## Ba$_{31}$O$_{30}$(OH)Br (I4mm, tetragonal)
r2SCAN results
net moment: 0.00 μB/formula unit

## TlPbI3 (Cmcm)
r2SCAN+rVV10 results
net moment: 0.00 μB/formula unit

## CrRuO4 (I41md)
r2SCAN results
net moment: 2.23 μB/formula unit

## Cu$_2$MnSiSSe$_3$ (Cm, monoclinic)
TASK results
remark: another spin order may be lower
net moment: 5.00 μB/formula unit

## ScZr3N4 (Pm-3m)
PBEsol results
net moment: 0.00 μB/formula unit

## Hf$_2$WTiO$_8$ (Pm, monoclinic)
PBEsol results
remark: another spin order may be lower
net moment: 0.73 μB/formula unit

## Cr$_2$OCl$_4$ (C2/m, monoclinic)
r2SCAN+U+rVV10 results
net moment: 0.00 μB/formula unit

## V3C (P6322)
r2SCAN results
net moment: 0.00 μB/formula unit

## LaReN$_3$ (Pm$\bar{3}$m, cubic)
PBE results
net moment: 0.00 μB/formula unit

## Y$_9$Ga$_5$S$_{21}$ (R3, rhombohedral)
r2SCAN results
net moment: 0.00 μB/formula unit

## ErMg$_2$ (P6$_3$/mmc, hexagonal)
PBE results
remark: 4f moments left out
net moment: 0.00 μB/formula unit

## La$_4$ScZn$_5$ (P4/mmm, tetragonal)
r2SCAN results
net moment: 0.71 μB/formula unit